DFT results

Q: What does DFT (PBEsol) give for MgCd<sub>2</sub>WN<sub>4</sub> (I-42m, tetragonal)?
A: The cell volume (16 atoms) is 229.7 Å³.

Task: estimate the rVV10 result for AlSnTe<sub>3</sub> (P-31m, trigonal).
Answer: unit cell volume 332.9 Å³, number of formula units Z 2 and volume per atom 33.29 Å³

Task: estimate the PET-OMAD-S (machine-learned potential) result for chalcopyrite cadmium germanium phosphide.
Answer: volume of the conventional unit cell 354.0 Å³ and number of formula units Z 4

Q: What does PET-OMAD-S (machine-learned potential) give for Li6PAs (P4/mmm)?
A: The cell volume is 114.6 Å³, the number of formula units Z is 1 and the volume per atom is 14.33 Å³.

Task: estimate the DFT (r2SCAN) result for Cu<sub>2</sub>SnSSe<sub>2</sub> (Cmc2<sub>1</sub>, orthorhombic).
Answer: unit cell volume 531.9 Å³ and number of atoms in the cell 24

Task: estimate the r2SCAN+rVV10 result for TlAuSe<sub>2</sub> (P2<sub>1</sub>/c, monoclinic).
Answer: cell volume V (16 atoms) 430.9 Å³ and volume per atom 26.93 Å³

Q: What does DFT (r2SCAN) give for La<sub>3</sub>FeInS<sub>7</sub> (P6<sub>3</sub>, hexagonal)?
A: The cell volume (Z = 2) is 568.8 Å³.

Task: estimate the DFT (r2SCAN) result for gadolinium manganite (Pnma, orthorhombic).
Answer: volume of the conventional unit cell 231.8 Å³ and number of atoms in the cell 20

Q: What does DFT (r2SCAN) give for Hf<sub>3</sub>Al<sub>3</sub>C<sub>5</sub> (P6<sub>3</sub>/mmc, hexagonal)?
A: The unit cell volume (22 atoms) is 260.1 Å³.

Q: What does HISS give for Sc2Pt2Ni2ZnIn (P-4m2)?
A: The cell volume is 124.7 Å³, the number of formula units Z is 1 and the volume per atom is 15.59 Å³.

Task: estimate the DFT (LDA) result for AlB2-type yttrium disilicide.
Answer: volume of the unit cell 54.68 Å³ and number of formula units Z 1

Q: What does GFN1-xTB (tight binding) give for GaAl<sub>2</sub>P<sub>3</sub> (I-4m2, tetragonal)?
A: The unit cell volume is 261.1 Å³, the number of atoms in the cell is 12 and the volume per atom is 21.76 Å³.